Computed values

compound; symmetry; system; functional; remark; result
MgIn2Te4; I-4, No. 82; holes in the valence band; HSE06 + spin-orbit coupling; -; "Seebeck coefficient at 300 K and a carrier concentration of 1e+18 cm⁻³ 482 μV K⁻¹; Seebeck coefficient at 300 K and a carrier concentration of 1e+19 cm⁻³ 291 μV K⁻¹; Seebeck coefficient at 300 K and a carrier concentration of 1e+20 cm⁻³ 129 μV K⁻¹; Seebeck coefficient at 300 K and a carrier concentration of 1e+21 cm⁻³ 37 μV K⁻¹"
AgRhSe2; R-3m, No. 166; n-type carriers; r²SCAN + spin-orbit coupling; The undoped crystal's own electrons and holes change the coefficient by 10 μV/K or more up to 10¹⁹ per cm³ at 600 K and up to 10²⁰ at 900 K, and the second set's often at heavier doping and lower temperature too. Those values hang on the gap, and on giving electrons and holes the same relaxation time. r2SCAN usually makes a gap too narrow. HSE06 gives these bands a gap of 0.70 eV; "Seebeck coefficient at 300 K and a carrier concentration of 1e+18 cm⁻³ -470 μV K⁻¹; Seebeck coefficient at 300 K and a carrier concentration of 1e+19 cm⁻³ -278 μV K⁻¹; Seebeck coefficient at 300 K and a carrier concentration of 1e+20 cm⁻³ -111 μV K⁻¹; Seebeck coefficient at 300 K and a carrier concentration of 1e+21 cm⁻³ -31 μV K⁻¹"
BaAg2Hg2O4; P4/nbm, No. 125; n-type carriers; r²SCAN + spin-orbit coupling; -; "Seebeck coefficient at 300 K and a carrier concentration of 1e+18 cm⁻³ -349 μV K⁻¹; Seebeck coefficient at 300 K and a carrier concentration of 1e+19 cm⁻³ -165 μV K⁻¹; Seebeck coefficient at 300 K and a carrier concentration of 1e+20 cm⁻³ -47 μV K⁻¹"
NaCl-type TbN; -; n-type carriers; r²SCAN + spin-orbit coupling; The undoped crystal's own electrons and holes change the coefficient by 10 μV/K or more up to 10¹⁹ per cm³ at 600 K and up to 10¹⁹ at 900 K, and the second set's often at heavier doping and lower temperature too. Those values hang on the gap, and on giving electrons and holes the same relaxation time. r2SCAN usually makes a gap too narrow. In the DFT code and without spin-orbit coupling, HSE06 gives these bands a gap of 0.79 eV; "Seebeck coefficient at 300 K and a carrier concentration of 1e+18 cm⁻³ -406 μV K⁻¹; Seebeck coefficient at 300 K and a carrier concentration of 1e+19 cm⁻³ -216 μV K⁻¹; Seebeck coefficient at 300 K and a carrier concentration of 1e+20 cm⁻³ -73 μV K⁻¹"
Bi3ScS6; P2_1/m, No. 11; n-type carriers; HSE06 + spin-orbit coupling; -; "Seebeck coefficient at 300 K and a carrier concentration of 1e+18 cm⁻³ -455 μV K⁻¹; Seebeck coefficient at 300 K and a carrier concentration of 1e+19 cm⁻³ -264 μV K⁻¹; Seebeck coefficient at 300 K and a carrier concentration of 1e+20 cm⁻³ -114 μV K⁻¹"
Zr3Ni4Ge4; Immm, No. 71; n-type carriers; HSE06 + spin-orbit coupling; -; "Seebeck coefficient at 300 K and a carrier concentration of 1e+18 cm⁻³ 10 μV K⁻¹; Seebeck coefficient at 300 K and a carrier concentration of 1e+19 cm⁻³ 10 μV K⁻¹; Seebeck coefficient at 300 K and a carrier concentration of 1e+20 cm⁻³ 9 μV K⁻¹; Seebeck coefficient at 300 K and a carrier concentration of 1e+21 cm⁻³ -1 μV K⁻¹"
tetragonal perovskite CsSrCl3; -; n-type carriers; HSE06 + spin-orbit coupling; -; "Seebeck coefficient at 300 K and a carrier concentration of 1e+18 cm⁻³ -380 μV K⁻¹; Seebeck coefficient at 300 K and a carrier concentration of 1e+19 cm⁻³ -191 μV K⁻¹; Seebeck coefficient at 300 K and a carrier concentration of 1e+20 cm⁻³ -57 μV K⁻¹"
cubic perovskite RbHgF3; Pm-3m; holes; r²SCAN + spin-orbit coupling; The undoped crystal's own electrons and holes change the coefficient by 10 μV/K or more up to 10¹⁸ per cm³ at 900 K, and the second set's often at heavier doping and lower temperature too. Those values hang on the gap, and on giving electrons and holes the same relaxation time. r2SCAN usually makes a gap too narrow. HSE06 gives these bands a gap of 2.21 eV; "Seebeck coefficient at 300 K and a carrier concentration of 1e+18 cm⁻³ 681 μV K⁻¹; Seebeck coefficient at 300 K and a carrier concentration of 1e+19 cm⁻³ 483 μV K⁻¹; Seebeck coefficient at 300 K and a carrier concentration of 1e+20 cm⁻³ 284 μV K⁻¹; Seebeck coefficient at 300 K and a carrier concentration of 1e+21 cm⁻³ 92 μV K⁻¹"
SrTa2O6; P-31m, No. 162; n-type carriers; HSE06 + spin-orbit coupling; -; "Seebeck coefficient at 300 K and a carrier concentration of 1e+18 cm⁻³ -664 μV K⁻¹; Seebeck coefficient at 300 K and a carrier concentration of 1e+19 cm⁻³ -466 μV K⁻¹; Seebeck coefficient at 300 K and a carrier concentration of 1e+20 cm⁻³ -274 μV K⁻¹; Seebeck coefficient at 300 K and a carrier concentration of 1e+21 cm⁻³ -121 μV K⁻¹"
Tl3VO4; Imm2, No. 44; holes in the valence band; r²SCAN + spin-orbit coupling; -; "Seebeck coefficient at 300 K and a carrier concentration of 1e+18 cm⁻³ 560 μV K⁻¹; Seebeck coefficient at 300 K and a carrier concentration of 1e+19 cm⁻³ 364 μV K⁻¹; Seebeck coefficient at 300 K and a carrier concentration of 1e+20 cm⁻³ 178 μV K⁻¹; Seebeck coefficient at 300 K and a carrier concentration of 1e+21 cm⁻³ 65 μV K⁻¹"
IrGa2; Cmcm; holes; HSE06 + spin-orbit coupling; -; "Seebeck coefficient at 300 K and a carrier concentration of 1e+18 cm⁻³ 1 μV K⁻¹; Seebeck coefficient at 300 K and a carrier concentration of 1e+19 cm⁻³ 1 μV K⁻¹; Seebeck coefficient at 300 K and a carrier concentration of 1e+20 cm⁻³ 1 μV K⁻¹; Seebeck coefficient at 300 K and a carrier concentration of 1e+21 cm⁻³ 1 μV K⁻¹"
gamma-Li3PS4; -; n-type carriers; HSE06 + spin-orbit coupling; -; "Seebeck coefficient at 300 K and a carrier concentration of 1e+18 cm⁻³ -587 μV K⁻¹; Seebeck coefficient at 300 K and a carrier concentration of 1e+19 cm⁻³ -391 μV K⁻¹; Seebeck coefficient at 300 K and a carrier concentration of 1e+20 cm⁻³ -208 μV K⁻¹; Seebeck coefficient at 300 K and a carrier concentration of 1e+21 cm⁻³ -63 μV K⁻¹"
BaTaSbO6; P-31c, No. 163; n-type carriers; HSE06 + spin-orbit coupling; -; "Seebeck coefficient at 300 K and a carrier concentration of 1e+18 cm⁻³ -556 μV K⁻¹; Seebeck coefficient at 300 K and a carrier concentration of 1e+19 cm⁻³ -359 μV K⁻¹; Seebeck coefficient at 300 K and a carrier concentration of 1e+20 cm⁻³ -167 μV K⁻¹; Seebeck coefficient at 300 K and a carrier concentration of 1e+21 cm⁻³ -27 μV K⁻¹"
SrSi(AsO4)2; C2/m; holes; r²SCAN + spin-orbit coupling; -; "Seebeck coefficient at 300 K and a carrier concentration of 1e+18 cm⁻³ 680 μV K⁻¹; Seebeck coefficient at 300 K and a carrier concentration of 1e+19 cm⁻³ 482 μV K⁻¹; Seebeck coefficient at 300 K and a carrier concentration of 1e+20 cm⁻³ 286 μV K⁻¹; Seebeck coefficient at 300 K and a carrier concentration of 1e+21 cm⁻³ 105 μV K⁻¹"
MgGa4O7; C2/c, No. 15; n-type carriers; HSE06 + spin-orbit coupling; -; "Seebeck coefficient at 300 K and a carrier concentration of 1e+18 cm⁻³ -354 μV K⁻¹; Seebeck coefficient at 300 K and a carrier concentration of 1e+19 cm⁻³ -169 μV K⁻¹; Seebeck coefficient at 300 K and a carrier concentration of 1e+20 cm⁻³ -48 μV K⁻¹"
1T-ZrS2; P-3m1; holes; HSE06 + spin-orbit coupling; -; "Seebeck coefficient at 300 K and a carrier concentration of 1e+18 cm⁻³ 573 μV K⁻¹; Seebeck coefficient at 300 K and a carrier concentration of 1e+19 cm⁻³ 375 μV K⁻¹; Seebeck coefficient at 300 K and a carrier concentration of 1e+20 cm⁻³ 176 μV K⁻¹; Seebeck coefficient at 300 K and a carrier concentration of 1e+21 cm⁻³ 42 μV K⁻¹"
K2CuCl3; Pnma, No. 62; holes in the valence band; r²SCAN + spin-orbit coupling; The holes are so heavy that they may hop rather than move in bands, which the calculation assumes; "Seebeck coefficient at 300 K and a carrier concentration of 1e+18 cm⁻³ 755 μV K⁻¹; Seebeck coefficient at 300 K and a carrier concentration of 1e+19 cm⁻³ 557 μV K⁻¹; Seebeck coefficient at 300 K and a carrier concentration of 1e+20 cm⁻³ 358 μV K⁻¹; Seebeck coefficient at 300 K and a carrier concentration of 1e+21 cm⁻³ 155 μV K⁻¹"
BiInAl2S6; C2/c, No. 15; holes in the valence band; r²SCAN + spin-orbit coupling; -; "Seebeck coefficient at 300 K and a carrier concentration of 1e+18 cm⁻³ 520 μV K⁻¹; Seebeck coefficient at 300 K and a carrier concentration of 1e+19 cm⁻³ 323 μV K⁻¹; Seebeck coefficient at 300 K and a carrier concentration of 1e+20 cm⁻³ 144 μV K⁻¹; Seebeck coefficient at 300 K and a carrier concentration of 1e+21 cm⁻³ 37 μV K⁻¹"
zeta-V2O5; -; n-type carriers; r²SCAN + spin-orbit coupling; -; "Seebeck coefficient at 300 K and a carrier concentration of 1e+18 cm⁻³ -633 μV K⁻¹; Seebeck coefficient at 300 K and a carrier concentration of 1e+19 cm⁻³ -435 μV K⁻¹; Seebeck coefficient at 300 K and a carrier concentration of 1e+20 cm⁻³ -238 μV K⁻¹; Seebeck coefficient at 300 K and a carrier concentration of 1e+21 cm⁻³ -50 μV K⁻¹"
ordered HgSe0.25S0.75; Pmn2_1, No. 31; n-type carriers; r²SCAN + spin-orbit coupling; The undoped crystal's own electrons and holes change the coefficient by 10 μV/K or more up to 10¹⁸ per cm³ at 300 K, up to 10¹⁹ at 600 K and up to 10¹⁹ at 900 K, and the second set's often at heavier doping and lower temperature too. Those values hang on the overlap, and on giving electrons and holes the same relaxation time. r2SCAN can close a real gap; "Seebeck coefficient at 300 K and a carrier concentration of 1e+18 cm⁻³ -64 μV K⁻¹; Seebeck coefficient at 300 K and a carrier concentration of 1e+19 cm⁻³ -46 μV K⁻¹"
α-BiB3O6; -; n-type carriers; r²SCAN + spin-orbit coupling; -; "Seebeck coefficient at 300 K and a carrier concentration of 1e+18 cm⁻³ -546 μV K⁻¹; Seebeck coefficient at 300 K and a carrier concentration of 1e+19 cm⁻³ -349 μV K⁻¹; Seebeck coefficient at 300 K and a carrier concentration of 1e+20 cm⁻³ -163 μV K⁻¹; Seebeck coefficient at 300 K and a carrier concentration of 1e+21 cm⁻³ -58 μV K⁻¹"
tetragonal YOF; -; holes in the valence band; r²SCAN + spin-orbit coupling; -; "Seebeck coefficient at 300 K and a carrier concentration of 1e+18 cm⁻³ 777 μV K⁻¹; Seebeck coefficient at 300 K and a carrier concentration of 1e+19 cm⁻³ 579 μV K⁻¹; Seebeck coefficient at 300 K and a carrier concentration of 1e+20 cm⁻³ 381 μV K⁻¹; Seebeck coefficient at 300 K and a carrier concentration of 1e+21 cm⁻³ 185 μV K⁻¹"
LiTaO2; P6_3/mmc, No. 194; holes in the valence band; r²SCAN + spin-orbit coupling; -; "Seebeck coefficient at 300 K and a carrier concentration of 1e+18 cm⁻³ 456 μV K⁻¹; Seebeck coefficient at 300 K and a carrier concentration of 1e+19 cm⁻³ 262 μV K⁻¹; Seebeck coefficient at 300 K and a carrier concentration of 1e+20 cm⁻³ 102 μV K⁻¹; Seebeck coefficient at 300 K and a carrier concentration of 1e+21 cm⁻³ 33 μV K⁻¹"
MgHgSeS; R3m, No. 160; n-type carriers; r²SCAN + spin-orbit coupling; The undoped crystal's own electrons and holes change the coefficient by 10 μV/K or more up to 10¹⁸ per cm³ at 900 K, and the second set's often at heavier doping and lower temperature too. Those values hang on the gap, and on giving electrons and holes the same relaxation time. r2SCAN usually makes a gap too narrow. HSE06 gives these bands a gap of 1.12 eV; "Seebeck coefficient at 300 K and a carrier concentration of 1e+18 cm⁻³ -218 μV K⁻¹; Seebeck coefficient at 300 K and a carrier concentration of 1e+19 cm⁻³ -75 μV K⁻¹; Seebeck coefficient at 300 K and a carrier concentration of 1e+20 cm⁻³ -23 μV K⁻¹"
YCrO4F; C2/m, No. 12; holes in the valence band; HSE06 + spin-orbit coupling; The holes are so heavy that they may hop rather than move in bands, which the calculation assumes; "Seebeck coefficient at 300 K and a carrier concentration of 1e+18 cm⁻³ 775 μV K⁻¹; Seebeck coefficient at 300 K and a carrier concentration of 1e+19 cm⁻³ 577 μV K⁻¹; Seebeck coefficient at 300 K and a carrier concentration of 1e+20 cm⁻³ 379 μV K⁻¹; Seebeck coefficient at 300 K and a carrier concentration of 1e+21 cm⁻³ 180 μV K⁻¹"
Ba4Si2Te5Se3; P1, No. 1; n-type carriers; r²SCAN + spin-orbit coupling; -; "Seebeck coefficient at 300 K and a carrier concentration of 1e+18 cm⁻³ -535 μV K⁻¹; Seebeck coefficient at 300 K and a carrier concentration of 1e+19 cm⁻³ -338 μV K⁻¹; Seebeck coefficient at 300 K and a carrier concentration of 1e+20 cm⁻³ -153 μV K⁻¹; Seebeck coefficient at 300 K and a carrier concentration of 1e+21 cm⁻³ -32 μV K⁻¹"
Ca3Ta2O8; C2/c, No. 15; n-type carriers; r²SCAN + spin-orbit coupling; The electrons are so heavy that they may hop rather than move in bands, which the calculation assumes; "Seebeck coefficient at 300 K and a carrier concentration of 1e+18 cm⁻³ -736 μV K⁻¹; Seebeck coefficient at 300 K and a carrier concentration of 1e+19 cm⁻³ -537 μV K⁻¹; Seebeck coefficient at 300 K and a carrier concentration of 1e+20 cm⁻³ -340 μV K⁻¹; Seebeck coefficient at 300 K and a carrier concentration of 1e+21 cm⁻³ -152 μV K⁻¹"
ordered In1.5Ga0.5O3; Cmc2_1, No. 36; n-type carriers; r²SCAN + spin-orbit coupling; -; "Seebeck coefficient at 300 K and a carrier concentration of 1e+18 cm⁻³ -286 μV K⁻¹; Seebeck coefficient at 300 K and a carrier concentration of 1e+19 cm⁻³ -116 μV K⁻¹; Seebeck coefficient at 300 K and a carrier concentration of 1e+20 cm⁻³ -30 μV K⁻¹"
Y2Mo4O15; P21/c; electrons; HSE06 + spin-orbit coupling; -; "Seebeck coefficient at 300 K and a carrier concentration of 1e+18 cm⁻³ -614 μV K⁻¹; Seebeck coefficient at 300 K and a carrier concentration of 1e+19 cm⁻³ -416 μV K⁻¹; Seebeck coefficient at 300 K and a carrier concentration of 1e+20 cm⁻³ -224 μV K⁻¹"
BaZrO3; R-3c, No. 167; n-type carriers; HSE06 + spin-orbit coupling; -; "Seebeck coefficient at 300 K and a carrier concentration of 1e+18 cm⁻³ -518 μV K⁻¹; Seebeck coefficient at 300 K and a carrier concentration of 1e+19 cm⁻³ -324 μV K⁻¹; Seebeck coefficient at 300 K and a carrier concentration of 1e+20 cm⁻³ -154 μV K⁻¹; Seebeck coefficient at 300 K and a carrier concentration of 1e+21 cm⁻³ -47 μV K⁻¹"
BaWN3; C2/m, No. 12; n-type carriers; r²SCAN + spin-orbit coupling; The undoped crystal's own electrons and holes change the coefficient by 10 μV/K or more up to 10¹⁸ per cm³ at 900 K, and the second set's often at heavier doping and lower temperature too. Those values hang on the gap, and on giving electrons and holes the same relaxation time. r2SCAN usually makes a gap too narrow. HSE06 gives these bands a gap of 2.02 eV; "Seebeck coefficient at 300 K and a carrier concentration of 1e+18 cm⁻³ -686 μV K⁻¹; Seebeck coefficient at 300 K and a carrier concentration of 1e+19 cm⁻³ -488 μV K⁻¹; Seebeck coefficient at 300 K and a carrier concentration of 1e+20 cm⁻³ -290 μV K⁻¹; Seebeck coefficient at 300 K and a carrier concentration of 1e+21 cm⁻³ -102 μV K⁻¹"
ScWN3; P2_1/m, No. 11; n-type carriers; r²SCAN + spin-orbit coupling; -; "Seebeck coefficient at 300 K and a carrier concentration of 1e+18 cm⁻³ -465 μV K⁻¹; Seebeck coefficient at 300 K and a carrier concentration of 1e+19 cm⁻³ -271 μV K⁻¹; Seebeck coefficient at 300 K and a carrier concentration of 1e+20 cm⁻³ -106 μV K⁻¹; Seebeck coefficient at 300 K and a carrier concentration of 1e+21 cm⁻³ -53 μV K⁻¹"